With r2SCAN+rVV10, we obtain for Sc(AsF₆)F₂ (P1̄) a net moment per formula unit of 0.00 μB.
With HSE06, we obtain for Pt₄SnSe₆ (P3m1) a total spin moment per formula unit of 0.00 μB.
Calculations on Zn₅O₄ (P1) with r²SCAN yield a magnetic moment per formula unit of 0.00 μB.
Calculations on Cs2Pd(IO3)6 (R-3) with r²SCAN yield a total spin moment of 0.00 μB/formula unit.
Calculations on ZrRh₂Au (Fm3̄m) with r²SCAN yield a net moment per formula unit of 0.00 μB.
Calculations on Cs4BaMnTe4 (I-4) with PBE yield a net moment m per formula unit of 0.00 Bohr magnetons.
Calculations on K₂ScReO₆ (Fm3̄m) with r²SCAN yield a magnetic moment of 0.00 μB per formula unit.
With optB86b-vdW, we obtain for InSnSeBr (P4/nmm) a magnetic moment of 0.00 μB per formula unit.
Calculations on TiHf₂TaO₈ (P2) with PBEsol (remark: another spin order may be lower) yield a total magnetic moment of 0.78 μB/formula unit.
Calculations on SbTe (R3̄m) with rev-vdW-DF2 yield a magnetic moment of 0.00 μB per formula unit.
With r²SCAN, we obtain for Ti₁₀O₁₃ (C2/m) a total spin moment per formula unit of 0.00 μB.
Calculations on MnP-type FeP (Pnma) with r²SCAN (remark: not the ground state) yield a total magnetic moment of 0.47 μB per formula unit.
With r2SCAN+rVV10, we obtain for beryllia (BeO) (F4̄3m) a magnetic moment of 0.00 μB per formula unit.
With LAK, we obtain for NaSrP (P6̄2m) a magnetic moment of 0.00 μB/formula unit.
Calculations on P₅S (Pm) with r²SCAN yield a net moment m per formula unit of 0.00 Bohr magnetons.
With r²SCAN, we obtain for Pt₃SnBi₅ (P31m) a net magnetic moment of 0.00 μB per formula unit.
With r2SCAN+rVV10, we obtain for C₁₂H₅N₁₈ (P1̄) (remark: the magnetic order is undecided) a total magnetic moment of 1.00 μB per formula unit.
Calculations on LiVIrIn (F-43m) with r²SCAN yield a total magnetic moment of 0.00 μB per formula unit.
Calculations on vanadium trichloride (VCl₃) (R3̄) with BLYP (remark: it relaxed far from the starting structure) yield a magnetic moment per formula unit of 2.0 μB.
Calculations on silver tantalate (AgTaO₃) (Cc) with r²SCAN yield a net moment of 0.00 μB/formula unit.
With r²SCAN, we obtain for K2TiH6 (P-62m) a total magnetic moment of 0.00 μB per formula unit.
With r2SCAN+rVV10, we obtain for scandium oxide chloride (ScOCl) (Pmmn) a total magnetic moment of 0.00 μB per formula unit.
Calculations on CaGeAs₂ (I4̄2d) with r²SCAN yield a total spin moment of 0.00 μB per formula unit.
Calculations on KNa₂Cu₂AgP₂ (C2/m) with r²SCAN yield a total spin moment per formula unit of 0.00 μB.
Calculations on AgAlSi₂P₄ (I4̄2m) with r2SCAN+rVV10 yield a magnetic moment per formula unit of 0.00 μB.
Calculations on LiTiWO₄ (P4₁22) with r2SCAN+U yield a total magnetic moment of 0.00 μB/formula unit.
Calculations on B2 YIr (Pm-3m) with BEEF-vdW yield a total magnetic moment of 0.00 μB per formula unit.
With LDA, we obtain for NbNi₈Ga (P4/m) a net moment of 0.00 μB/formula unit.
With r²SCAN, we obtain for LiPtIn2 (Fm-3m) a magnetic moment of 0.00 μB/formula unit.
Calculations on PdGa₇Rh₈F₄₈ (P1̄) with r2SCAN0 (remark: the magnetic order is undecided) yield a total spin moment of 1.00 μB/formula unit.
With HSE06, we obtain for MnPt₂Zn₈ (Immm) (remark: not the ground state) a total magnetic moment per formula unit of 3.84 μB.
With r²SCAN, we obtain for RbAuZn₂ (R3̄m) a net magnetic moment of 0.00 μB per formula unit.